Computed values

With r2SCAN, we obtain for Al alloyed with Cu (T = 600 K) a free energy of segregation to grain boundaries of -0.311 eV, a segregation energy at the deepest site of -0.585 eV and a volume added per dissolved atom of -5.440 Å³.
Calculations on Re in Cu at 600 K with r2SCAN yield a free energy of segregation to grain boundaries of -0.269 eV, a segregation energy at the deepest site of -0.362 eV and a volume added per dissolved atom of 4.50 Å³.